formula	space group	case	theory	remark	result	measured
monoclinic CoNi5Pt2	C2/m	-	r2SCAN meta-GGA	-	Co atomic magnetic moment μ(Co) 2.07 μB	-
HfCo2Zn	P4/mmm	-	r2SCAN meta-GGA	-	D(EF) 0.087 per eV per atom	-
rhombohedral Li4Tm3YSe8	R-3m	-	r²SCAN shifted to the HSE06 gap	-	refractive index in the long-wavelength limit 2.46; electronic part of the relative permittivity (εel) 6.04; n at 589 nm 2.62; birefringence Δn at long wavelengths 0.106; birefringence (λ = 589 nm) 0.146; direct absorption edge (α = 1 μm⁻¹) 3.62 eV	-
hexagonal VSe	P63/mmc	temperature: 300	HSE06 hybrid DFT	without scattering by spins	κph at 300 K along the most thermally conductive direction, from the BTE at the HSE06 level 23.82 W m-1 K-1; average lattice thermal conductivity without isotope scattering at 300 K from the Boltzmann transport equation using HSE06 19.85 W m-1 K-1; κph(300 K) along a from HSE06 Boltzmann transport calculations 15.99 W m-1 K-1; κL along b at 300 K (BTE, HSE06) 15.99 W m-1 K-1; lattice part of the thermal conductivity parallel to c at 300 K (Boltzmann transport theory, HSE06 hybrid DFT) 23.82 W m-1 K-1	-
monoclinic YAl7N8	Cm	-	r2SCAN meta-GGA	-	net spin moment 0.00 Bohr magnetons per atom	-
orthorhombic In5As3S3	Pmm2	electron transport	HSE06+SOC	-	S at carrier concentration 1e+18 cm⁻³ and T = 600 K -319 uV/K; S at carrier concentration 1e+19 cm⁻³ and T = 600 K -144 uV/K; S at carrier concentration 1e+20 cm⁻³ and T = 600 K -46 uV/K	-
monoclinic Ag3Rh(PO4)2	C2/m	(001) slab, outermost layer a half layer of Ag, subsurface O	r2SCAN meta-GGA	-	surface energy per unit area 0.55 J/m^2	-
RuRh3Ga4	P4/mmm	-	r2SCAN meta-GGA	-	elastic stiffness constant C11 344 GPa; elastic stiffness constant C12 155 GPa; elastic stiffness constant C13 150 GPa; elastic stiffness constant C33 349 GPa; elastic stiffness constant C44 93.9 GPa; elastic stiffness constant C66 97.3 GPa	-
orthorhombic Ag2Au2Ga	Cmcm	-	r2SCAN meta-GGA	-	interband imaginary permittivity ε″ at 3 eV 6.8; interband imaginary permittivity ε″ at 5 eV 4.3	-
tetragonal AuAg5	P4/mmm	-	r2SCAN meta-GGA	-	lattice constant a 2.912 Å; c lattice constant 12.24 Å; D_calc 11.78 g/cm^3; mean nearest-neighbor separation 2.897 Å	-
monoclinic BaTi2F10	C2/c	Nb_Ti	r²SCAN with HSE06 band edges	further charges may be stable	ZPL (h⁺ capture at q = 0) 5.16 eV; relaxation energy E_rel (hole capture, initial charge 0) 0.86 eV; mean phonon energy of the q → q + 1 hole-capture transition with q = 0 69 meV; lower bound on the HR factor for hole capture at charge 0 12.4; PL peak position for radiative hole capture by the 0 charge state 4.30 eV	-
monoclinic Pt2Ni3	Pm	-	EAM (force field)	-	mean atomic volume 12.2 Å^3/atom	-
cubic ZrFeCo4	F-43m	-2.4% biaxial strain in the (001) plane	DFT-LDA	-	mean atomic volume 11.5 Å^3/atom	-
monoclinic MnGe2	C2/m	-	r2SCAN meta-GGA	-	Vzz at the Mn nucleus -2.73 ×10²¹ V/m²; asymmetry parameter η of the Mn EFG tensor 0.03; magnitude of e²qQ/h at the Mn site 21.8 MHz; highest pure quadrupole resonance frequency of manganese 6.55 MHz	-
orthorhombic MnInCrS4	Imma	-	r²SCAN shifted to the HSE06 gap	-	refractive index in the long-wavelength limit 2.64; electronic part of the relative permittivity (εel) 6.98; n at 589 nm 2.91; birefringence Δn at long wavelengths 0.027; birefringence (λ = 589 nm) 0.089; direct absorption edge (α = 1 μm⁻¹) 2.39 eV	-
tetragonal Cu2ScAlSe4	I-42m	-	SevenNet-0 (machine-learned potential)	-	compression modulus 58 GPa	-
orthorhombic Cu2TiS4	Imma	(011) slab, outermost layer a half layer of Cu, subsurface Cu and S	r2SCAN meta-GGA	-	tensile surface stress τ averaged over in-plane directions -0.4 N/m	-
tetragonal Cs2SrV4O12	P4/mmm	(100) slab, outermost layer a half layer of CsSr, subsurface 4 O	r2SCAN meta-GGA	-	tensile surface stress τ averaged over in-plane directions -0.9 N/m	-
orthorhombic BaLa2O4	Cmcm	-	r2SCAN meta-GGA	-	highest lattice vibrational frequency 525 cm⁻¹; highest longitudinal-optic mode frequency at the Brillouin zone centre 525 cm⁻¹; mean vibrational frequency 222 cm⁻¹; Debye temperature θD from the average phonon frequency 426 K; width of the largest phonon bandgap 0 cm⁻¹; E_ZPE 41.3 meV/atom	-
trigonal VFe4Co	P3m1	(10-12) slab	r2SCAN meta-GGA	-	surface energy per unit area 2.80 J/m^2	-
monoclinic B4C	P21/m	-	HSE06 hybrid DFT	-	calculated Eg (direct) 4.12 eV	B4C (R-3m): band gap 2.09 eV (boron carbide, exact stoichiometry not stated; later revised value)
Sb2S3	C2/m	-	r²SCAN and r²SCAN+rVV10	-	ε(0) 46.7	Sb2S3 (Pnma): static permittivity 180 (along c)
hexagonal HfCoAl	P-62m	-	r2SCAN meta-GGA	-	Vzz at the Hf nucleus 11.6 ×10²¹ V/m²; asymmetry parameter η of the Hf EFG tensor 0.46; magnitude of e²qQ/h at the Hf site 942 MHz; highest pure quadrupole resonance frequency of hafnium 197 MHz; Vzz at the Al nucleus 1.07 ×10²¹ V/m²; asymmetry parameter η of the Al EFG tensor 0.20	-
trigonal K3CdNp2O9	P3m1	-	r²SCAN+U	-	E above hull 60 meV/atom; D_calc 6.13 g/cm^3	-
rhombohedral MgTa2C	R3m	-	HSEsol	-	calculated E_gap 0.00 eV	-
tetragonal CaYON	P4/mmm	-	r2SCAN meta-GGA	-	Vzz at the Ca nucleus -3.35 ×10²¹ V/m²; asymmetry parameter η of the Ca EFG tensor 0.00; magnitude of e²qQ/h at the Ca site 3.31 MHz; highest pure quadrupole resonance frequency of calcium 0.709 MHz; Vzz at the Y nucleus 10.3 ×10²¹ V/m²; asymmetry parameter η of the Y EFG tensor 0.00	-
W2C(111) with a NiAl(110) overlayer	-	-	r²SCAN+rVV10	-	interface separation energy 3.01 J/m^2; W_adh (upper limit 2 × metal surface energy) 3.01 J/m^2; interfacial spacing d 1.78 Å	-
hexagonal Sc3Pt3CuGe2	P-62m	-	r2SCAN meta-GGA	-	average atomic basin volume of scandium from Bader analysis 10.7 Å³; average atomic basin volume of platinum from Bader analysis 22.3 Å³; average atomic basin volume of copper from Bader analysis 11.9 Å³; average atomic basin volume of germanium from Bader analysis 19.4 Å³	-
rhombohedral Mn3PtS8	R-3m	-	r²SCAN+rVV10	-	compression modulus 39 GPa	-
YMg9Zn3	C2/m	-	r2SCAN meta-GGA	-	mean atomic volume 20.6 Å^3/atom	-
tetradymite-type Sb2Te2Se	R-3m	-	HSE06+SOC	-	undoped Seebeck coefficient at 300 K -27 uV/K	-
rhombohedral Tl2MgRh3F12	R-3m	-	HSE06 hybrid DFT	-	largest unsigned sphere-projected magnetic moment among rhodium sites 0.26 μB	-